[PET-OMAD-S (machine-learned potential)] TiSHCl (R3m, No. 160) (remark: doubtful: it includes the strain energy of another functional's geometry): E_form = -1.2 eV atom⁻¹
[DFT-r2SCAN] V4CuO11 (Cm, No. 8): CBM effective mass = 7.70 m0
[DFT-HSE06] Mg3N2 (P63/mmc), -1.5% biaxial strain in the (0001) plane: lowest optical-branch frequency at the BZ center (negative for an imaginary mode) = 141.4 cm-1
[DFT-r2SCAN] Cr4ZnC2P (P-6m2): average Bader volume per Cr atom = 9.4 Å3, average Bader volume per Zn atom = 17.8 Å3, average Bader volume per C atom = 10.4 Å3, average Bader volume per P atom = 16.2 Å3